Compound, Space group, Case, Functional, Remark, Result
RuPS, P21/c, S vacancy, DD-RSH-CAM, -, transition level above valence band (-1/-2) 0.75 eV; transition level below conduction band (-1/-2) 0.29 eV
SrBiO2Br, Cmcm, interstitial H, r²SCAN with HSE06 band edges, -, transition level above valence band (+1/-1) 3.11 eV; transition level below conduction band (+1/-1) 1.14 eV
tetragonal Cu2HgSnTe4, I-42m, vacant Hg site, HSE06, further charges may be stable, transition level above valence band (0/-1) 0.03 eV; transition level below conduction band (0/-1) 0.36 eV; transition level above valence band (-1/-2) 0.10 eV; transition level below conduction band (-1/-2) 0.29 eV
monoclinic MgBe2Te3, Cc, "vacant Be site, on the 4a site, fractional coordinates 0.5, 0.24, 0.99", r²SCAN+rVV10 with HSE06 band edges, further charges may be stable, transition level above valence band (-1/-2) 1.20 eV; transition level below conduction band (-1/-2) 1.55 eV
C14H8Cu2N6O, C2/c, "C vacancy, site 8f at 0.05 0.29 0.44", r²SCAN+rVV10 with HSE06 band edges, further charges may be stable, transition level above valence band (0/-1) 0.52 eV; transition level below conduction band (0/-1) 1.33 eV
rhombohedral Sr7Hf(BO3)6, R-3, interstitial H atom, r²SCAN with HSE06 band edges, -, transition level above valence band (+1/-1) 3.55 eV; transition level below conduction band (+1/-1) 2.58 eV
HfAs2O7, P21/c, As on Hf's site, HSE06, -, transition level above valence band (+1/-1) 3.36 eV; transition level below conduction band (+1/-1) 2.88 eV
monoclinic Cu3GaAl2Se6, C2, "vacant Cu site, 2b site (0, 0.25, 0.5)", r²SCAN with HSE06 band edges, -, transition level above valence band (0/-1) 0.08 eV; transition level below conduction band (0/-1) 1.83 eV